## ZnBe₂Te₃ (space group P3m1, No. 156), temperature: 300
Boltzmann equation in PET-MAD, on a structure that the potential relaxed and DFT didn't results
orientationally averaged κph at T = 300 K from the BTE with MLIP force constants: 22.14 W/m·K
κL along the highest-κL direction (BTE, MLIP, 300 K): 25.04 W/m·K
lowest directional lattice thermal conductivity at 300 K from the Boltzmann transport equation with a machine-learning interatomic potential: 16.35 W/m·K
ratio of largest to smallest principal lattice thermal conductivity at 300 K from the phonon Boltzmann equation with a machine-learnt potential: 1.53
isotopically pure mean κL at 300 K (MLIP, BTE): 24.67 W/m·K
mean ratio of phonon linewidth to phonon frequency at 300 K from the Boltzmann equation with MLIP force constants: 0.61 %

## Ta2Fe3Pt4 (space group C2/m)
r2SCAN + spin-orbit coupling results
spin magnetization μ₀M: 0.74 T

## TlGe₂PTe₄ (space group R3m, No. 160)
DFT (r2SCAN) results
bulk modulus B0: 30 GPa

## LiTiSCl₃ (space group P-3, No. 147)
rev-vdW-DF2 results
density: 2.63 g/cc
E_hull (compound itself excluded from the hull): 6 meV atom⁻¹

## LaZr₆Ni₇In₃Bi₄ (space group R3, No. 146)
DFT (r2SCAN) results
density: 8.84 g/cc
E_hull (compound itself excluded from the hull): 62 meV atom⁻¹
cohesive energy Ec: 4.69 eV per atom

## Mg₂PdZn (space group Cmcm, No. 63)
DFT (r2SCAN) results
remark: metallic, and in good metals electrons carry most of the heat
K/μ: 2.25
longitudinal wave speed cL: 4.75 km/s
transverse speed of sound: 2.51 km/s
vm: 2.80 km/s
Debye temperature TD: 324 K
κph,min: 0.82 W/m·K

## Sr₈Mo₈O₂₃ (space group I4/mmm, No. 139)
DFT (r2SCAN) results
rigidity modulus: 88 GPa
modulus of elasticity: 226 GPa

## BaAgTeF (space group P4/nmm), Te 3d core level, reference: NiTe2, in space group 164
DFT (r2SCAN) results
core-level-to-VBM binding energy difference: 572.24 eV
XPS binding energy shift: -0.38 eV
core-level binding energy shift due to initial-state effects: -1.41 eV
screening contribution to the core-level shift: 1.03 eV

## Nb2Au (space group P4/nmm)
DFT (r2SCAN) results
mean atoms-in-molecules (AIM) basin volume for Nb: 16.8 Å^3
mean atoms-in-molecules (AIM) basin volume for Au: 19.8 Å^3

## 2H-CuInO₂
HSE06 + spin-orbit coupling results
Seebeck coefficient at zero doping and 900 K with 1/τ(E) ∝ DOS(E): -912 μV K⁻¹

## Fe3Pd (space group Pmmn)
PET-OMat-S (machine-learned potential) results
lowest zone-centre optic mode frequency (negative when imaginary): 26.93 cm⁻¹

## TlCuS (space group P4/nmm, No. 129)
DFT-LDA results
lowest zone-centre optic mode frequency (negative when imaginary): 35.89 cm⁻¹

## AgMg₂GaTe₄ (space group I-42m, No. 121)
r2SCAN+rVV10 shifted to the HSE06 gap results
static refractive index n(0): 2.58
high-frequency dielectric constant: 6.65
n at 589 nm: 2.92
birefringence Δn at long wavelengths: 0.039
double refraction for 589 nm light: 0.046
absorption threshold for vertical transitions at α = 1 μm⁻¹: 2.27 eV

## ordered Zr₀.₅Ti₀.₅Sb₀.₅P₀.₅ (space group P-6m2, No. 187)
DFT (r2SCAN) results
number of 4d electrons per zirconium atom in filled states: 3.2
band center ε_4d − EF of occupied Zr states: -2.70 eV
number of 3d electrons per titanium atom in filled states: 3.0
band center ε_3d − EF of occupied Ti states: -2.19 eV
number of 5s electrons per antimony atom in filled states: 1.6
band center ε_5s − EF of occupied Sb states: -9.65 eV

## Cu₂AsSe₃ (space group Fdd2, No. 43)
DFT (r2SCAN) results
average Bader charge of Cu: 0.46 e
average Bader charge of As: 0.54 e
average Bader charge of Se: -0.49 e

## Ag₂CdSiTe₄ (space group I-42m, No. 121), electrons
r2SCAN + spin-orbit coupling results
remark: The undoped crystal's own electrons and holes change the coefficient by 10 μV/K or more up to 10¹⁸ per cm³ at 900 K, and the second set's often at heavier doping and lower temperature too. Those values hang on the gap, and on giving electrons and holes the same relaxation time. r2SCAN usually makes a gap too narrow. HSE06 gives these bands a gap of 0.90 eV
peak relaxation-time-normalized power factor at 300 K: 4.1 ×10¹⁰ W/(m K² s)
peak relaxation-time-normalized power factor at 600 K: 14 ×10¹⁰ W/(m K² s)
peak relaxation-time-normalized power factor at 900 K: 26 ×10¹⁰ W/(m K² s)

## Sr2CoCmO6 (space group P-1)
r2SCAN+U results
calculated minimum direct energy gap: 0.69 eV
calculated electronic band gap Eg with SOC included: 0.62 eV

## tetragonal SiS₂ (space group I-42d, No. 122), Ti-for-Si substitution (TiSi)
r2SCAN with HSE06 band edges results
full width at half maximum of the emission band at 300 K for hole capture at charge -1: 0.35 eV

## Zr3MnAl3Ge2 (space group P-62m)
r2SCAN + spin-orbit coupling results
Zr orbital magnetic moment (spin quantization axis along [210]): -0.002 μB

## MgCoFe₄O₈ (space group R3m, No. 160), at T = 300 K
r2SCAN+U results
lattice contribution to the thermal conductivity along a within one grain of size 100 nm: 8.6 W/m·K
κL ∥ b (within one 100 nm grain): 8.6 W/m·K
lattice contribution to the thermal conductivity along c within one grain of size 100 nm: 8.0 W/m·K

## Zr₂TaFe₈Al (space group R3m, No. 160)
DFT (r2SCAN) results
atomic volume: 13.9 A^3/atom

## cupromolybdite (Cu₃Mo₂O₉)
DFT (r2SCAN) results
energy above the convex hull: 10 meV atom⁻¹
cohesive energy Ec: 4.98 eV per atom
density: 4.51 g/cc

## AgCuAl₂O₄ (space group P-6m2, No. 187), Al on the Cu site (AlCu), under the most favorable growth conditions for the defect
r2SCAN with HSE06 band edges results
remark: further charges may be stable
ΔEf(q = +2) with the Fermi energy at the VBM: 2.98 eV
ΔEf(q = +1) with the Fermi energy at the VBM: 4.06 eV
ΔEf(q = 0) with the Fermi energy at the VBM: 5.82 eV

## Hg₃S₂Se (space group P6₃mc, No. 186), +3% biaxial (0001) strain at constant perpendicular cell length
rSCAN results
calculated energy band gap: 0.00 eV